At the MS-B86bl level, Ir3Co2 (space group #139) (remark: another spin order may be lower) shows a net moment of 2.80 μB/formula unit.
According to optB88-vdW, LaYFe2O6 (space group #123) (remark: another spin order may be lower) has a net moment of 5.38 μB/formula unit.
At the r2SCAN level, Pd2GaTe (space group #14) shows a net moment of 0.00 μB/formula unit.
According to r2SCAN, BiB2O4Br (space group P-1) has a net moment of 0.00 μB/formula unit.
At the rev-vdW-DF2 level, LiBH4 (space group #82) shows a net moment of 0.00 μB/formula unit.
At the r2SCAN+U level, CsNiO2 (space group #15) shows a net moment of 0.00 μB/formula unit.
According to PBE, AcSi2 (space group #191) has a net moment of 0.00 μB/formula unit.
At the r2SCAN level, Rh4Co (space group I4/m) (remark: another spin order may be lower) shows a net moment of 3.56 μB/formula unit.
According to r2SCAN, CaPd5Ge2 (space group #139) has a net moment of 0.00 μB/formula unit.
According to r2SCAN+rVV10, Cs2AgBr3Cl (space group #38) has a net moment of 0.00 μB/formula unit.
According to HSE06, Eu2Hf2O7 (space group Fd-3m) (remark: the magnetic order is undecided) has a net moment of 12.00 μB/formula unit.
At the r2SCAN+U+rVV10 level, Ni5(TeO3)4Br2 (space group #15) shows a net moment of 0.00 μB/formula unit.
According to PBEsol, LuDyO4 (space group #8) (remark: another spin order may be lower) has a net moment of 5.00 μB/formula unit.
At the r2SCAN level, Sc3RhCo2 (space group #123) (remark: another spin order may be lower) shows a net moment of 0.55 μB/formula unit.
At the r2SCAN level, Rh5Ir3O12 (space group #146) shows a net moment of 0.00 μB/formula unit.
According to PBEsol, HfTi3O (space group #221) has a net moment of 0.00 μB/formula unit.